Calculated properties

When MoH₂Br₆ [P1̄, triclinic] is calculated with r2SCAN+U+rVV10 shifted to the HSE06 gap, the calculated energy difference ΔE (absorption onset minus band gap) is 0.61 eV, the direct absorption edge (α = 10 μm⁻¹) is 1.99 eV, the α_dir(589 nm) is 13 per μm and the theoretical maximum power conversion efficiency of a 0.5 μm thick solar cell from direct absorption is 11.2 %.